{"compound": "MgV4O8", "space_group": "C2", "system": "(001) surface, ending in V2O2 over O", "method": "r2SCAN+U", "depth of empty surface states below the conduction band minimum [eV]": 0.23, "mean of the two principal surface stresses (tension positive) [N/m]": 0.4}
{"compound": "SrCuSF", "space_group": "P4/nmm", "system": "(101) surface, ending in Sr over CuF", "method": "r²SCAN", "depth of empty surface states below the conduction band minimum [eV]": 0.56, "mean of the two principal surface stresses (tension positive) [N/m]": 0.1}
{"compound": "C20H12FeN8Pd", "space_group": "P-1", "system": "(110) face, terminated by N (out of C2HN) over H, H, C2H (out of C2HN) and C", "method": "r2SCAN+rVV10", "depth of empty surface states below the conduction band minimum [eV]": 0.18, "mean of the two principal surface stresses (tension positive) [N/m]": 0.1}
{"compound": "YAl3N4", "space_group": "Cm", "system": "(010) face, terminated by YAl3N4 over YAl3N4", "method": "r²SCAN", "depth of empty surface states below the conduction band minimum [eV]": 0.72, "mean of the two principal surface stresses (tension positive) [N/m]": 0.3}
{"compound": "CaCo2F6", "space_group": "P-31m", "system": "(10-10) face, terminated by CoF2 over CaF2", "method": "r2SCAN+U", "depth of empty surface states below the conduction band minimum [eV]": 0.63, "mean of the two principal surface stresses (tension positive) [N/m]": 0.6}